crystal	space group	functional	result
tetragonal AgNiRhW	No. 99	PET-OMat-S (machine-learned potential)	cell volume (Z = 1) 58.15 Å³
tetragonal RhCr₅	No. 123	r2SCAN	cell volume 79.38 Å³; number of atoms in the cell 6; volume per atom 13.23 Å³
monoclinic ZnHgCd₂S₄	No. 6	LDA	cell volume 183.5 Å³; number of atoms in the cell 8; volume per atom 22.93 Å³
orthorhombic C₂Si₅	No. 74	PBE	cell volume 534.2 Å³; number of atoms in the cell 28; volume per atom 19.08 Å³
tetragonal NiScC₂	No. 129	r2SCAN	cell volume 81.28 Å³; number of formula units Z 2
CuNi6O12	Imm2	r2SCAN	cell volume 754.7 Å³; number of formula units Z 4; volume per atom 9.930 Å³
YNiPb3	Cmmm	PBEsol	cell volume 503.9 Å³; number of atoms in the cell 20; volume per atom 25.19 Å³
monoclinic TiHf₂O₆	No. 12	r2SCAN	cell volume (36 atoms) 472.7 Å³; volume per atom 13.13 Å³
tetragonal CuLi₃Cl₄	No. 140	r2SCAN+rVV10	cell volume 524.8 Å³; number of formula units Z 4
CsCl-type thallium(I) bromide	-	LDA	cell volume 56.05 Å³; number of atoms in the cell 2; volume per atom 28.02 Å³
W2MoSiC4	P3m1	PBEsol	cell volume 190.7 Å³; number of atoms in the cell 16
tetragonal Al₂Pt₂La	No. 123	PBEsol	cell volume 97.05 Å³; number of atoms in the cell 5
monoclinic Sn₃Hg₂S₈	No. 12	r2SCAN+rVV10	cell volume 600.9 Å³; number of atoms in the cell 26
Li3FeIrO5	P-1	r2SCAN+U	cell volume (20 atoms) 180.2 Å³
MnFeGe4	I422	PET-OMat-S (machine-learned potential)	cell volume (Z = 2) 176.2 Å³; volume per atom 14.68 Å³
orthorhombic WNbSi₄	No. 65	PBE	cell volume (Z = 2) 170.3 Å³
tetragonal ZrNi₃O₅	No. 123	r2SCAN+U	cell volume (9 atoms) 87.75 Å³
AsS2	C2/m	HSE06+D3(BJ)	cell volume (24 atoms) 481.0 Å³; volume per atom 20.04 Å³
spiroffite-type Co₂Te₃O₈	-	MACE-MPA-0 (machine-learned potential)	cell volume 797.6 Å³; number of formula units Z 4
monoclinic Al₂HgLi₂S₅	No. 5	r2SCAN	cell volume (40 atoms) 836.8 Å³
monoclinic LiHI	No. 12	r2SCAN+rVV10	cell volume 312.2 Å³; number of formula units Z 4
trigonal HfSi₃C₂Ge₂	No. 156	PBE	cell volume (Z = 1) 120.4 Å³; volume per atom 15.05 Å³
orthorhombic WSTe	No. 51	PET-OMAD-S+D3(BJ) (machine-learned potential)	cell volume 237.3 Å³; number of atoms in the cell 12; volume per atom 19.77 Å³
hexagonal AlB₃O₆ (aluminum metaborate)	No. 194	r2SCAN+rVV10	cell volume (20 atoms) 225.8 Å³
monoclinic Hg₃S₂Se	No. 5	r2SCAN+D3(BJ)	cell volume (Z = 2) 298.6 Å³; volume per atom 24.89 Å³
rhombohedral GaHf₂C	No. 160	PBEsol	cell volume (hexagonal axes, Z = 3) 191.4 Å³
orthorhombic ZrHfCo₄Si₃Ge	No. 38	PBE	cell volume 277.4 Å³; number of formula units Z 2; volume per atom 13.87 Å³
monoclinic ZnCdMgSe₃	No. 8	r2SCAN+rVV10	cell volume (Z = 2) 306.9 Å³
cubic NbTi	No. 227	AM05	cell volume 273.6 Å³; number of atoms in the cell 16
antifluorite Li2Se	Fm-3m	PBE	cell volume (12 atoms) 216.0 Å³
tetragonal AlCuMg₄	No. 97	TM	cell volume 226.8 Å³; number of formula units Z 2
monoclinic Au₃Pd	No. 12	EAM (force field)	cell volume 262.5 Å³; number of formula units Z 4